DFT results

According to r2SCAN, Sn2InMg7 (I4/mmm) has a resistivity times mean free path along worst axis of 67.5 ×10⁻¹⁶ Ω m².